Simulation summary

Compound  Space group  Method  Result
tetragonal Rh$_{2}$Pd$_{2}$SbAs  P4mm  MACE-MPA-0 (machine-learned potential)  unit cell volume 102.1 Å³; number of formula units Z 1
hexagonal LaCuAs  P6$_{3}$/mmc  PET-MAD-S 1.6 (machine-learned potential)  unit cell volume (6 atoms) 128.6 Å³; volume per atom 21.43 Å³
BaInBO3F2  P-62c  DFT (PBEsol)  unit cell volume 210.0 Å³; number of formula units Z 2
NaS  P-1  PET-OMat-S+D3(BJ) (machine-learned potential)  unit cell volume 92.25 Å³; number of atoms in the cell 4
monoclinic PtNb$_{2}$Te$_{6}$  C2/m  rev-vdW-DF2  unit cell volume 474.2 Å³; number of formula units Z 2
rhombohedral Li$_{3}$CrO$_{4}$(OH)  R3m  r2SCAN+rVV10  unit cell volume (hexagonal axes, 30 atoms) 381.6 Å³
orthorhombic TaNb$_{3}$As$_{2}$Bi$_{2}$  Pmm2  MACE-MPA-0 (machine-learned potential)  unit cell volume 162.4 Å³; number of atoms in the cell 8; volume per atom 20.30 Å³
tetragonal MnPtGe  P4$_{2}$/mmc  rev-vdW-DF2  unit cell volume (Z = 2) 105.4 Å³
monoclinic Cr$_{2}$PaNpO$_{8}$  C2  r2SCAN+U  unit cell volume 280.8 Å³; number of formula units Z 2
tetragonal LuSi$_{2}$  I4$_{1}$/amd  DFT (r2SCAN)  unit cell volume 218.5 Å³; number of atoms in the cell 12
LiSGaF (LiSrGaF6)  P-31c  r2SCAN+rVV10  unit cell volume (18 atoms) 234.2 Å³; volume per atom 13.01 Å³
monoclinic Fe$_{4}$Nb$_{2}$O$_{9}$  Cc  r2SCAN+U  unit cell volume 675.6 Å³; number of atoms in the cell 60; volume per atom 11.26 Å³